Computed values

| formula | space group | case | method | remark | result |
|---|---|---|---|---|---|
| CsHf4Ta2N9 | P-1 | (001) surface | r2SCAN | - | surface ionization energy 3.16 eV |
| AgCuZrS3 | Cmcm | - | r2SCAN | - | hole Frohlich coupling 2.00; hole polaron binding 49 meV; hole polaron mass 1.2 m_e; mean longitudinal polar phonon 25 meV |
| CuCo3(PO4)4 | Pm | - | r²SCAN+U | - | net magnetic moment 0.00 μB per atom |
| Na3CeSc2S6 | C2/m | - | r²SCAN shifted to the HSE06 gap | - | computed onset above band gap 0.05 eV; onset of direct absorption at 10 per μm 5.26 eV; direct absorption at 589 nm 0.00 per μm; efficiency of an ideal solar cell 0.5 μm thick by direct absorption 8.1 % |
| Mg3BN3 (magnesium boronitride) | No. 123 | +1.5% biaxial strain in the (100) plane | r2SCAN | - | energy relative to the unstrained cell 4.648 meV/atom; mean in-plane stress, positive in tension 4.841 GPa |
| Cs2AgRuCl6 | No. 164 | - | r²SCAN+rVV10 | - | effective density of valence states at 300 K 1.6e+20 per cm³; distance to the next valence band of its spin 0.01 eV; distance to the valence top of the other spin 0.32 eV |
| orthorhombic CrB (111)/cubic ZnS (110) interface | - | - | r²SCAN+rVV10 | this method failed a lab check: work of separation | work of separation 1.04 J/m² |
| Fe2AsP3 | Pm | - | r2SCAN | - | strongest Raman line 318 cm-1; strongest Raman line percent of area 22; strongest Raman line efficiency 1600 ×10⁻⁹ per cm per sr; total Raman efficiency 7200 ×10⁻⁹ per cm per sr; mean electronic permittivity 19.35 |
| CuBe8Al7Si8N24 | No. 1 | - | r2SCAN | - | bulk modulus 221 GPa |
| SrCuScSe2S | No. 63 | La substituting for Sr | DD-RSH-CAM | further charges may be stable | transition level above valence band (+1/0) 1.99 eV; transition level below conduction band (+1/0) 0.03 eV |
| CsTl2WBr8 | No. 10 | - | r²SCAN+U+rVV10 | - | net magnetic moment 0.00 μB per atom |
| BiRuF6 | R-3 | - | HSE06 with independent particles, at long wavelengths | - | long-wave birefringence by independent particles on HSE06's bands 0.017; long-wave refractive index by independent particles on HSE06's bands 1.70 |
| Ba4Sb6O19 | No. 197 | Nd substituting for Ba | r²SCAN with HSE06 band edges | further charges may be stable; 4f levels left out | transition level below conduction band (+1/0) 0.05 eV |
| BaNdEuNbO6 | No. 2 | - | r2SCAN | 4f moments left out | net magnetic moment 0.00 μB per atom |
| (ClO2F)(ClOF3) | No. 62 | - | r²SCAN+rVV10 | - | net magnetic moment 0.00 μB per atom |
| o-hafnium(IV) oxide | No. 29 | - | r²SCAN+rVV10 | - | net magnetic moment 0.00 μB per atom |